Ta-Co-Ni compound Ta₄Co₇Ni (space group #12) / GGA-PBEsol / volume of the conventional unit cell (24 atoms) 293.2 Å³
GeTe₂ (space group #92) / HSE06 hybrid DFT / cell volume (Z = 4) 422.4 Å³
Cr-Ni compound Cr₄Ni (space group #69) / PET-OMat-S (machine-learned potential) / volume of the conventional unit cell 227.4 Å³ / number of formula units Z 4 / volume per atom 11.37 Å³
LaSrO₂Cl (space group #63) / r2SCAN+D3 / cell volume 426.4 Å³ / number of atoms in the cell 20
fluorite-type SnO₂ (space group #225) / r2SCAN meta-GGA (remark: doubtful) / conventional cell volume (Z = 4) 130.9 Å³ / volume per atom 10.91 Å³
Li2SnGeS4 (space group C2) / r2SCAN+rVV10 / conventional cell volume 333.3 Å³ / number of atoms in the cell 16 / volume per atom 20.83 Å³
Sr₂Ba₉Si₄O₁₉ (space group #107) / r2SCAN meta-GGA / cell volume V 1270 Å³ / number of formula units Z 2
gallium vanadium sulfide Ga₂V₃S₆ (space group #155) / rev-vdW-DF2 / unit cell volume (hexagonal axes, 33 atoms) 601.9 Å³ / volume per atom 18.24 Å³